{"compound": "CaZn2F6", "space_group": "C2/m", "method": "DFT (r2SCAN)", "shortest Zn–F bond length [Å]": 1.97, "shortest Ca–F bond length [Å]": 2.26}